Calculated properties

Cr3RhN (Pm-3m) by r2SCAN => isochoric heat capacity (50 K) 23.5 J/(mol K), isochoric heat capacity (100 K) 59.5 J/(mol K), isochoric heat capacity (200 K) 90.5 J/(mol K), isochoric heat capacity (298 K) 104.0 J/(mol K), isochoric heat capacity (600 K) 118.0 J/(mol K), isochoric heat capacity (1000 K) 122.0 J/(mol K)
Ca3Bi2Te6 (R-3m) by r2SCAN+rVV10 => isochoric heat capacity (50 K) 141 J/(mol K), isochoric heat capacity (100 K) 222 J/(mol K), isochoric heat capacity (200 K) 258 J/(mol K), isochoric heat capacity (298 K) 267 J/(mol K), isochoric heat capacity (600 K) 273 J/(mol K), isochoric heat capacity (1000 K) 274 J/(mol K)
TiAs2O7 (P2_1/c) by r2SCAN => isochoric heat capacity (50 K) 26 J/(mol K), isochoric heat capacity (100 K) 72 J/(mol K), isochoric heat capacity (200 K) 138 J/(mol K), isochoric heat capacity (298 K) 176 J/(mol K), isochoric heat capacity (600 K) 223 J/(mol K), isochoric heat capacity (1000 K) 239 J/(mol K)
CdZnS2 (Pna2_1) by r2SCAN => isochoric heat capacity (50 K) 29.6 J/(mol K), isochoric heat capacity (100 K) 56.0 J/(mol K), isochoric heat capacity (200 K) 82.8 J/(mol K), isochoric heat capacity (298 K) 91.2 J/(mol K), isochoric heat capacity (600 K) 97.6 J/(mol K), isochoric heat capacity (1000 K) 98.8 J/(mol K)
6H-BaRuO3 (P6_3/mmc) by r2SCAN => isochoric heat capacity (50 K) 22.0 J/(mol K), isochoric heat capacity (100 K) 52.0 J/(mol K), isochoric heat capacity (200 K) 87.0 J/(mol K), isochoric heat capacity (298 K) 103.5 J/(mol K), isochoric heat capacity (600 K) 118.5 J/(mol K), isochoric heat capacity (1000 K) 122.5 J/(mol K)
InGa3Se4 (P6_3mc) by r2SCAN+rVV10 => isochoric heat capacity (50 K) 69.6 J/(mol K), isochoric heat capacity (100 K) 132.8 J/(mol K), isochoric heat capacity (200 K) 176.8 J/(mol K), isochoric heat capacity (298 K) 188.8 J/(mol K), isochoric heat capacity (600 K) 196.8 J/(mol K), isochoric heat capacity (1000 K) 198.4 J/(mol K)
K2PtF6 (P-3m1) by r2SCAN => isochoric heat capacity (50 K) 58.5 J/(mol K), isochoric heat capacity (100 K) 115.2 J/(mol K), isochoric heat capacity (200 K) 167.4 J/(mol K), isochoric heat capacity (298 K) 191.7 J/(mol K), isochoric heat capacity (600 K) 214.2 J/(mol K), isochoric heat capacity (1000 K) 220.5 J/(mol K)
K4Na2TeO6 (P21/c) by r2SCAN => isochoric heat capacity (50 K) 61 J/(mol K), isochoric heat capacity (100 K) 142 J/(mol K), isochoric heat capacity (200 K) 233 J/(mol K), isochoric heat capacity (298 K) 273 J/(mol K), isochoric heat capacity (600 K) 309 J/(mol K), isochoric heat capacity (1000 K) 318 J/(mol K)
Na3Eu(CO3)3 (Ama2) by r2SCAN => isochoric heat capacity (50 K) 56 J/(mol K), isochoric heat capacity (100 K) 146 J/(mol K), isochoric heat capacity (200 K) 224 J/(mol K), isochoric heat capacity (298 K) 266 J/(mol K), isochoric heat capacity (600 K) 336 J/(mol K), isochoric heat capacity (1000 K) 371 J/(mol K)
LiErW2O8 (P2/c) by r2SCAN => isochoric heat capacity (50 K) 40 J/(mol K), isochoric heat capacity (100 K) 96 J/(mol K), isochoric heat capacity (200 K) 176 J/(mol K), isochoric heat capacity (298 K) 221 J/(mol K), isochoric heat capacity (600 K) 272 J/(mol K), isochoric heat capacity (1000 K) 289 J/(mol K)
NaSrP (P-62m) by r2SCAN+rVV10 => isochoric heat capacity (50 K) 21.0 J/(mol K), isochoric heat capacity (100 K) 48.3 J/(mol K), isochoric heat capacity (200 K) 66.3 J/(mol K), isochoric heat capacity (298 K) 70.8 J/(mol K), isochoric heat capacity (600 K) 73.8 J/(mol K), isochoric heat capacity (1000 K) 74.4 J/(mol K)
SnSO4 (Pnma) by r2SCAN+rVV10 => isochoric heat capacity (50 K) 30.6 J/(mol K), isochoric heat capacity (100 K) 55.2 J/(mol K), isochoric heat capacity (200 K) 82.8 J/(mol K), isochoric heat capacity (298 K) 101.4 J/(mol K), isochoric heat capacity (600 K) 130.2 J/(mol K), isochoric heat capacity (1000 K) 141.6 J/(mol K)
mawsonite Cu6Fe2SnS8 by r2SCAN => isochoric heat capacity (50 K) 114 J/(mol K), isochoric heat capacity (100 K) 231 J/(mol K), isochoric heat capacity (200 K) 348 J/(mol K), isochoric heat capacity (298 K) 386 J/(mol K), isochoric heat capacity (600 K) 413 J/(mol K), isochoric heat capacity (1000 K) 420 J/(mol K)
Ba2MgBiAs (Cmc2_1) by r2SCAN+rVV10 => isochoric heat capacity (50 K) 63.5 J/(mol K), isochoric heat capacity (100 K) 99.0 J/(mol K), isochoric heat capacity (200 K) 117.0 J/(mol K), isochoric heat capacity (298 K) 121.0 J/(mol K), isochoric heat capacity (600 K) 124.0 J/(mol K), isochoric heat capacity (1000 K) 124.5 J/(mol K)
Cd2ZnO3 (Imm2) by r2SCAN => isochoric heat capacity (50 K) 36.6 J/(mol K), isochoric heat capacity (100 K) 64.8 J/(mol K), isochoric heat capacity (200 K) 105.6 J/(mol K), isochoric heat capacity (298 K) 125.4 J/(mol K), isochoric heat capacity (600 K) 142.8 J/(mol K), isochoric heat capacity (1000 K) 147.0 J/(mol K)
KSmP4O12 (C2/c) by r2SCAN => isochoric heat capacity (50 K) 56 J/(mol K), isochoric heat capacity (100 K) 130 J/(mol K), isochoric heat capacity (200 K) 227 J/(mol K), isochoric heat capacity (298 K) 288 J/(mol K), isochoric heat capacity (600 K) 382 J/(mol K), isochoric heat capacity (1000 K) 421 J/(mol K)
CuAlCOCl4 (P-1) by r2SCAN+rVV10 => isochoric heat capacity (50 K) 65.6 J/(mol K), isochoric heat capacity (100 K) 110.4 J/(mol K), isochoric heat capacity (200 K) 153.6 J/(mol K), isochoric heat capacity (298 K) 170.4 J/(mol K), isochoric heat capacity (600 K) 186.4 J/(mol K), isochoric heat capacity (1000 K) 192.8 J/(mol K)
BaPtTe (P63/mmc) by r2SCAN+rVV10 => isochoric heat capacity (50 K) 44.4 J/(mol K), isochoric heat capacity (100 K) 63.9 J/(mol K), isochoric heat capacity (200 K) 71.7 J/(mol K), isochoric heat capacity (298 K) 73.5 J/(mol K), isochoric heat capacity (600 K) 74.4 J/(mol K), isochoric heat capacity (1000 K) 74.7 J/(mol K)
GdV(PO4)2 (C2) by r2SCAN+U => isochoric heat capacity (50 K) 28 J/(mol K), isochoric heat capacity (100 K) 78 J/(mol K), isochoric heat capacity (200 K) 151 J/(mol K), isochoric heat capacity (298 K) 196 J/(mol K), isochoric heat capacity (600 K) 259 J/(mol K), isochoric heat capacity (1000 K) 283 J/(mol K)
NdOF (Pnma) by r2SCAN => isochoric heat capacity (50 K) 13.2 J/(mol K), isochoric heat capacity (100 K) 32.4 J/(mol K), isochoric heat capacity (200 K) 54.6 J/(mol K), isochoric heat capacity (298 K) 63.6 J/(mol K), isochoric heat capacity (600 K) 71.7 J/(mol K), isochoric heat capacity (1000 K) 73.8 J/(mol K)
Rb2O2H2SeCl4 (Cmc2_1) by r2SCAN => isochoric heat capacity (50 K) 102 J/(mol K), isochoric heat capacity (100 K) 168 J/(mol K), isochoric heat capacity (200 K) 214 J/(mol K), isochoric heat capacity (298 K) 230 J/(mol K), isochoric heat capacity (600 K) 246 J/(mol K), isochoric heat capacity (1000 K) 254 J/(mol K)
MgZrN2 (R-3m) by r2SCAN => isochoric heat capacity (50 K) 6.4 J/(mol K), isochoric heat capacity (100 K) 25.2 J/(mol K), isochoric heat capacity (200 K) 58.4 J/(mol K), isochoric heat capacity (298 K) 76.0 J/(mol K), isochoric heat capacity (600 K) 92.8 J/(mol K), isochoric heat capacity (1000 K) 97.2 J/(mol K)
spinel AgIn5S8 by r2SCAN => isochoric heat capacity (50 K) 101 J/(mol K), isochoric heat capacity (100 K) 203 J/(mol K), isochoric heat capacity (200 K) 294 J/(mol K), isochoric heat capacity (298 K) 322 J/(mol K), isochoric heat capacity (600 K) 342 J/(mol K), isochoric heat capacity (1000 K) 347 J/(mol K)
PdRuF6 (R-3) by r2SCAN => isochoric heat capacity (50 K) 34.4 J/(mol K), isochoric heat capacity (100 K) 81.6 J/(mol K), isochoric heat capacity (200 K) 139.2 J/(mol K), isochoric heat capacity (298 K) 165.6 J/(mol K), isochoric heat capacity (600 K) 189.6 J/(mol K), isochoric heat capacity (1000 K) 196.0 J/(mol K)
Pb2HgO2I2 (C2/m) by r2SCAN+rVV10 => isochoric heat capacity (50 K) 89.6 J/(mol K), isochoric heat capacity (100 K) 123.2 J/(mol K), isochoric heat capacity (200 K) 151.2 J/(mol K), isochoric heat capacity (298 K) 162.4 J/(mol K), isochoric heat capacity (600 K) 170.8 J/(mol K), isochoric heat capacity (1000 K) 173.6 J/(mol K)
4H-SnSe2 by r2SCAN+rVV10 => isochoric heat capacity (50 K) 27.3 J/(mol K), isochoric heat capacity (100 K) 53.7 J/(mol K), isochoric heat capacity (200 K) 68.4 J/(mol K), isochoric heat capacity (298 K) 71.7 J/(mol K), isochoric heat capacity (600 K) 74.1 J/(mol K), isochoric heat capacity (1000 K) 74.4 J/(mol K); vs expt.: SnSe2 (P-3m1): heat capacity = 76.7 J/(mol K) (298.15 K)
Zr6CoGa2 (P-62m) by r2SCAN => isochoric heat capacity (50 K) 72.0 J/(mol K), isochoric heat capacity (100 K) 157.5 J/(mol K), isochoric heat capacity (200 K) 204.3 J/(mol K), isochoric heat capacity (298 K) 215.1 J/(mol K), isochoric heat capacity (600 K) 222.3 J/(mol K), isochoric heat capacity (1000 K) 223.2 J/(mol K)
Mg2MnSc2S6 (C2/m) by r2SCAN => isochoric heat capacity (50 K) 44 J/(mol K), isochoric heat capacity (100 K) 135 J/(mol K), isochoric heat capacity (200 K) 222 J/(mol K), isochoric heat capacity (298 K) 249 J/(mol K), isochoric heat capacity (600 K) 267 J/(mol K), isochoric heat capacity (1000 K) 272 J/(mol K)
InSi23 (Pm-3n) by r2SCAN => isochoric heat capacity (50 K) 70 J/(mol K), isochoric heat capacity (100 K) 202 J/(mol K), isochoric heat capacity (200 K) 398 J/(mol K), isochoric heat capacity (298 K) 490 J/(mol K), isochoric heat capacity (600 K) 569 J/(mol K), isochoric heat capacity (1000 K) 588 J/(mol K)
Ba3Sn2MoO9 (C2/m) by r2SCAN+U => isochoric heat capacity (50 K) 60 J/(mol K), isochoric heat capacity (100 K) 156 J/(mol K), isochoric heat capacity (200 K) 261 J/(mol K), isochoric heat capacity (298 K) 309 J/(mol K), isochoric heat capacity (600 K) 354 J/(mol K), isochoric heat capacity (1000 K) 366 J/(mol K)
Tl2TeI6 (P2_1/c) by r2SCAN+rVV10 => isochoric heat capacity (50 K) 164.7 J/(mol K), isochoric heat capacity (100 K) 204.3 J/(mol K), isochoric heat capacity (200 K) 218.7 J/(mol K), isochoric heat capacity (298 K) 222.3 J/(mol K), isochoric heat capacity (600 K) 224.1 J/(mol K), isochoric heat capacity (1000 K) 224.1 J/(mol K)
L-SbOF by r2SCAN+rVV10 => isochoric heat capacity (50 K) 18.0 J/(mol K), isochoric heat capacity (100 K) 34.5 J/(mol K), isochoric heat capacity (200 K) 52.8 J/(mol K), isochoric heat capacity (298 K) 61.8 J/(mol K), isochoric heat capacity (600 K) 70.8 J/(mol K), isochoric heat capacity (1000 K) 73.2 J/(mol K)